Simulation summary

We ran r2SCAN meta-GGA on tetragonal Cu₄MnS₄ (copper manganese sulfide) (space group I-42m) and found that its volume of the conventional unit cell (18 atoms) is 302.9 Å³ and its volume per atom is 16.83 Å³.
When tetragonal ZrNb₄Co intermetallic (space group P4/mmm) is calculated with r²SCAN+rVV10, the cell volume V (6 atoms) is 103.3 Å³ and the volume per atom is 17.22 Å³.
We ran DFT (PBE) on rhombohedral TaScP₂Cl₂ (space group R-3m) and found that its volume of the conventional unit cell (hexagonal axes) is 342.7 Å³, its number of atoms in the cell is 18 and its volume per atom is 19.04 Å³.
We ran DFT (PBE) on orthorhombic SmRhBi intermetallic (space group Pnma) and found that its cell volume (12 atoms) is 282.7 Å³.